Computed values

ScCo3B2 (P6/mmm) by DFT-LDA → DOS near E<sub>F</sub> (about ±0.4 eV) 0.610 states/eV per atom
tetragonal BiIn<sub>2</sub>Ca (P4/mmm, No. 123), neutral In-on-Bi antisite (In<sub>Bi</sub>), 32-atom cell by r2SCAN+SOC → DOS near E<sub>F</sub> (about ±0.4 eV) 0.440 states/eV per atom
monoclinic Al<sub>2</sub>AgBa<sub>2</sub>O<sub>6</sub> (C2/m, No. 12) by WC → DOS near E<sub>F</sub> (about ±0.4 eV) 0.186 states/eV per atom
V3SnO8 (P2) by GGA-PBEsol → DOS near E<sub>F</sub> (about ±0.4 eV) 0.438 states/eV per atom, spin polarisation near the Fermi level 88.36 %, max. atomic spin moment m<sub>s</sub> 1.126 μB
Hf4AlP (I422) by HSE06 hybrid DFT → DOS near E<sub>F</sub> (about ±0.4 eV) 0.309 states/eV per atom
tetragonal AgCuCa<sub>10</sub> (I4/mmm, No. 139) by DFT-LDA → DOS near E<sub>F</sub> (about ±0.4 eV) 1.042 states/eV per atom, maximum zone-centre vibrational frequency of the computational cell 194.3 cm-1, excess enthalpy over a mechanical mixture of P4/mmm Ca<sub>5</sub>Ag and P4/mmm Ca<sub>5</sub>Cu 0.573 meV/atom
CrPt2 (Fmmm), neutral B interstitial, 36-atom cell by r2SCAN+rVV10 → DOS near E<sub>F</sub> (about ±0.4 eV) 0.666 states/eV per atom, total spin magnetic moment of the cell 0.099 μB, max. atomic spin moment m<sub>s</sub> 2.939 μB
monoclinic InCu<sub>2</sub>Se<sub>2</sub>S (Cc, No. 9) by HSE12s → DOS near E<sub>F</sub> (about ±0.4 eV) 0.406 states/eV per atom
Ti2O3 (Immm), Zr substituting for Ti, 7.14% Zr by r2SCAN-L → DOS near E<sub>F</sub> (about ±0.4 eV) 0.460 states/eV per atom
orthorhombic Pt<sub>3</sub>PdZr<sub>2</sub>Mg<sub>2</sub> (Imm2, No. 44) by BEEF-vdW → DOS near E<sub>F</sub> (about ±0.4 eV) 0.584 states/eV per atom, excess enthalpy over a mechanical mixture of P63/mmc MgZrPd<sub>2</sub> and P63/mmc MgZrPt<sub>2</sub> -9.648 meV/atom
hexagonal Ti<sub>3</sub>Nb<sub>3</sub>Ge<sub>2</sub>Si (P-62m, No. 189) by MS-B86bl → DOS near E<sub>F</sub> (about ±0.4 eV) 0.767 states/eV per atom
trigonal Pb<sub>7</sub>Ge<sub>4</sub>Si (P3m1, No. 156), on the lattice of Sn7Ge4Si by r2SCAN+SOC → DOS near E<sub>F</sub> (about ±0.4 eV) 0.194 states/eV per atom